Simulation summary

Compound & Symmetry & Method & Result \\
\hline
LiPdAg4 & C2/m & DFT (r2SCAN) & unit cell volume 195.2 Å³; number of formula units Z 2 \\
ordered Cd$_{0.5}$Zn$_{0.5}$Te & P$\bar{4}$m2, No. 115 & HSEsol & conventional cell volume 123.6 Å³; number of atoms in the cell 4; volume per atom 30.90 Å³ \\
strontium hexafluorotitanate (SrTiF$_{6}$) & R$\bar{3}$m, No. 166 & r2SCAN+rVV10 & volume of the conventional unit cell (hexagonal axes) 304.3 Å³; number of atoms in the cell 24 \\
Cu$_{4}$CaP$_{2}$ & R$\bar{3}$m, No. 166 & HSE12 & conventional cell volume (hexagonal axes, 21 atoms) 316.8 Å³ \\
Ge$_{3}$Te$_{4}$ & R$\bar{3}$m, No. 166 & rVV10 & unit cell volume (hexagonal axes, 21 atoms) 614.5 Å³ \\
Fe$_{3}$Sb & Pm$\bar{3}$m, No. 221 & DFT-PBEsol & volume of the conventional unit cell (Z = 1) 53.50 Å³; volume per atom 13.38 Å³ \\
ReTiCa$_{2}$O$_{6}$ & Fm$\bar{3}$m, No. 225 & DFT-PBE & unit cell volume (40 atoms) 480.3 Å³ \\
W$_{3}$O$_{8}$ & P$\bar{1}$, No. 2 & r2SCAN+U & volume of the conventional unit cell 171.1 Å³; number of atoms in the cell 11; volume per atom 15.55 Å³ \\
Cs2CuP & Cmcm & DFT (r2SCAN) & conventional cell volume 528.2 Å³; number of formula units Z 4; volume per atom 33.01 Å³ \\
CuAu-ordered GaP$_{0.5}$As$_{0.5}$ & - & DFT-PBE & volume of the conventional unit cell (4 atoms) 89.57 Å³ \\
Ga$_{2}$Se$_{2}$Te & R3m, No. 160 & rev-vdW-DF2 & cell volume V (hexagonal axes, 15 atoms) 362.8 Å³ \\
SiSn & Cm, No. 8 & GFN1-xTB (tight binding) & cell volume V 431.8 Å³; number of formula units Z 8; volume per atom 26.99 Å³ \\
Ga$_{2}$La & Fd$\bar{3}$m, No. 227 & hybrid DFT (HSE06) & volume of the conventional unit cell 524.1 Å³; number of atoms in the cell 24; volume per atom 21.84 Å³ \\
TaIrZn2 & F-43m & PET-MAD-S 1.6+D3(BJ) (machine-learned potential) & volume of the unit cell (Z = 4) 233.4 Å³ \\
CsCl-type thorium monotelluride & - & DFT (r2SCAN) & unit-cell volume (Z = 1) 57.66 Å³ \\
Hf2NbTl & Cmcm & hybrid DFT (HSE06) & unit cell volume 334.8 Å³; number of formula units Z 4 \\
Co2Ga2Al & P-3m1 & DFT (r2SCAN) & volume of the conventional unit cell (5 atoms) 67.00 Å³ \\
BaZn & Pm-3m & DFT-PBEsol & volume of the unit cell 63.24 Å³; number of formula units Z 1 \\
ZrRb$_{2}$Te$_{3}$O$_{12}$ & R$\bar{3}$m, No. 166 & DFT (r2SCAN) & unit cell volume (hexagonal axes) 823.0 Å³; number of atoms in the cell 54; volume per atom 15.24 Å³ \\
mercury ferrite (HgFe$_{2}$O$_{4}$) & I4$_{1}$/amd, No. 141 & PBE+U & unit cell volume 353.4 Å³; number of atoms in the cell 28 \\
Rh$_{3}$MnSb$_{4}$ & Pbam, No. 55 & r2SCAN+rVV10 & volume of the unit cell (Z = 2) 313.1 Å³; volume per atom 19.57 Å³ \\
GaInPAs & Cm, No. 8 & PET-MAD-S 1.6 (machine-learned potential) & unit cell volume 385.5 Å³; number of formula units Z 4 \\
CsZn4(BO3)3 & P2/c, monoclinic & DFT (r2SCAN) & unit cell volume (34 atoms) 445.1 Å³ \\
Pb$_{2}$RhHf$_{6}$ & P$\bar{6}$2m, No. 189 & SevenNet-0 (machine-learned potential) & cell volume (Z = 1) 195.4 Å³ \\
chalcopyrite zinc germanium phosphide & - & DFT (r2SCAN) & conventional cell volume 318.7 Å³; number of formula units Z 4 \\
MgZnS2 & I-42d & DFT-PBEsol & cell volume V (16 atoms) 333.5 Å³ \\
Cr$_{4}$Sr$_{2}$KP$_{4}$ & C2/m, No. 12 & r2SCAN+rVV10 & unit cell volume (Z = 4) 972.0 Å³ \\
ordered GaTe$_{0.5}$Se$_{0.25}$S$_{0.25}$ & P3m1, No. 156 & PET-OMAD-S+D3(BJ) (machine-learned potential) & volume of the unit cell 196.4 Å³; number of atoms in the cell 8 \\
V$_{3}$Ti$_{4}$C$_{2}$N$_{5}$ & I4/mmm, No. 139 & DFT (r2SCAN) & cell volume (Z = 2) 259.0 Å³; volume per atom 9.250 Å³ \\
Sc$_{2}$Lu$_{2}$S$_{4}$Br$_{3}$Cl & Fmm2, No. 42 & PET-OMAD-S+D3(BJ) (machine-learned potential) & unit cell volume 1145 Å³; number of formula units Z 4 \\
Pd$_{2}$SrAs$_{2}$P$_{2}$ & Immm, No. 71 & r2SCAN+SOC & unit cell volume 297.5 Å³; number of formula units Z 2 \\
Sn4SeS3 & Pm-3m & MACE-MPA-0 (machine-learned potential) & unit cell volume 206.9 Å³; number of atoms in the cell 8 \\